DFT results

r²SCAN gives NiSrAs in P-6m2, No. 187 a ⟨V_Bader⟩(Sr) of 18.9 Å3, a ⟨V_Bader⟩(Ni) of 18.6 Å3 and a ⟨V_Bader⟩(As) of 27.1 Å3.